Simulation summary

Within r²SCAN, the (011) surface of ZrMnIr (space group Imma) (ending in Mn2Ir over Zr) is found to have an electron work function of 4.46 eV. Within PET-OMat-S (machine-learned potential), SrPb2SnTe4 (space group P4/mmm) is found to have a V/N of 35.6 Å³ per atom. Within SevenNet-l3i5 (machine-learned potential), Na<sub>2</sub>SnO<sub>3</sub> (space group C2/c) is found to have a V/N of 15.2 Å³ per atom. Within r2SCAN+rVV10, Ru2CeCP (space group No. 63) (remark: the magnetic order is undecided) is found to have a magnetic moment of 0.00 Bohr magnetons per atom. SrMgZn2Ga (space group Imm2) was studied in r²SCAN, where its reflectivity at 450 nm equals 58 %, its reflectivity at 550 nm equals 55 %, its reflectivity at 633 nm equals 58 % and its reflectivity at 650 nm equals 58 %. The Ti-Y pair (Ti<sub>Al</sub>–Y<sub>Al</sub>) in AlN was studied in r²SCAN, where its relative energy of the most stable configuration found at 4.37 Å separation (q = +1, closest pair set to zero) equals 0.13 eV. Within r²SCAN, TlMgF<sub>3</sub> (space group Pm-3m) is found to have a computed smallest direct gap of 4.70 eV and a computed fundamental gap including spin–orbit effects of 4.41 eV. Within LDA, ScHfP2 (space group P4/mmm) is found to have a computed band gap E<sub>g</sub> of 0.00 eV.